DFT results

crystal & space group & functional & remark & result \\
\hline
FeRh$_3$Al$_2$ & P4/mmm & HSE & - & unit cell volume 79.46 Å³; number of atoms in the cell 6 \\
CsK$_2$Ag$_3$C$_6$ & C2/m & GGA-PBEsol & doubtful: it relaxed to a cell whose proportions differ from the given one's by over 8% & unit cell volume 618.6 Å³; number of atoms in the cell 24 \\
matlockite-type BaClF & P4/nmm & BLYP & - & unit-cell volume 150.8 Å³; number of atoms in the cell 6 \\
PbTiO3 & R3m & r2SCANh & - & volume of the conventional unit cell (hexagonal axes) 186.8 Å³; number of formula units Z 3; volume per atom 12.45 Å³ \\
Zn$_3$MnVN$_4$ & P-4 & r²SCAN & - & cell volume V 849.6 Å³; number of atoms in the cell 72; volume per atom 11.80 Å³ \\
SnO$_2$ & P3$_2$21 & GGA-PBEsol & - & unit cell volume 148.1 Å³; number of atoms in the cell 9 \\
Sn$_2$CGe & R3m & GGA-PBE & - & unit cell volume (hexagonal axes) 274.1 Å³; number of atoms in the cell 12; volume per atom 22.84 Å³ \\
LaLuAl$_2$O$_6$ & Imm2 & GGA-PBEsol & - & unit cell volume (20 atoms) 209.3 Å³ \\
TaPt & P4/nmm & r²SCAN & - & unit cell volume (4 atoms) 66.81 Å³ \\
Cs2Cr2USe6 & C2/m & r2SCAN+rVV10 & - & unit-cell volume (Z = 2) 649.9 Å³ \\
SrTa$_2$O$_6$ & P-31m & HSE & - & cell volume V (9 atoms) 130.3 Å³ \\
hexagonal Sc3In & P63/mmc & RPBE & - & unit cell volume 193.0 Å³; number of formula units Z 2 \\
AlIn$_3$Sb$_4$ & P-43m & GGA-PBEsol & - & unit cell volume (8 atoms) 265.4 Å³ \\
Cd$_3$Zn$_2$Se$_2$Te$_3$ & Imm2 & PET-OMat-S (machine-learned potential) & - & cell volume V 617.2 Å³; number of formula units Z 2 \\
CoPd & P-6m2 & GGA-PBEsol & - & conventional cell volume (2 atoms) 25.55 Å³ \\
Sc$_2$Ni$_4$AlSi$_3$ & P-4m2 & GGA-PBEsol & - & volume of the unit cell (Z = 1) 137.8 Å³ \\
Pt$_8$GaAs & P4/m & r2SCAN+rVV10 & - & cell volume (Z = 1) 153.0 Å³; volume per atom 15.30 Å³ \\
SrCdBiF & P4/nmm & r2SCAN+rVV10 & - & volume of the unit cell (8 atoms) 193.0 Å³ \\
ZnInAlSe$_4$ & I-4 & r2SCAN+rVV10 & - & unit cell volume 352.7 Å³; number of formula units Z 2 \\
Hf$_2$SnNbO$_8$ & Cmm2 & PET-OMat-S (machine-learned potential) & - & unit cell volume (24 atoms) 304.3 Å³ \\
Zr2NiCo3 & R-3m & MACE-MPA-0 (machine-learned potential) & - & volume of the unit cell (hexagonal axes) 249.6 Å³; number of atoms in the cell 18; volume per atom 13.86 Å³ \\
Hf4TiMo & Amm2 & r²SCAN & - & volume of the unit cell (Z = 2) 243.7 Å³ \\
SrAu$_2$ & P6/mmm & PBE+D3(BJ) & - & cell volume V (3 atoms) 74.72 Å³; volume per atom 24.91 Å³ \\
WAl$_4$ & Cm & optB88-vdW & - & unit cell volume (Z = 6) 487.5 Å³ \\
TiMo & Cmmm & r²SCAN & - & volume of the conventional unit cell 63.41 Å³; number of formula units Z 2 \\
shortite Na$_2$Ca$_2$(CO$_3$)$_3$ & - & r²SCAN & - & unit cell volume (Z = 2) 385.0 Å³; volume per atom 12.03 Å³ \\
NaAcTc$_2$O$_6$ & Cmcm & r2SCAN+rVV10 & - & conventional cell volume 490.4 Å³; number of formula units Z 4 \\
AgCuAl3 & I4mm & GGA-PBEsol & - & cell volume V (10 atoms) 150.2 Å³ \\
LiReO$_4$ & P3$_1$21 & r²SCAN & - & cell volume V 305.3 Å³; number of atoms in the cell 18 \\
CaMg$_2$NP & P4/mmm & DFT-LDA & - & unit-cell volume (Z = 1) 79.04 Å³ \\
Y$_3$Zr$_7$Si$_8$ & P1 & r²SCAN & - & unit cell volume 356.6 Å³; number of atoms in the cell 18 \\
AgIn & Pm-3m & GGA-PBEsol & - & unit cell volume (Z = 1) 39.79 Å³ \\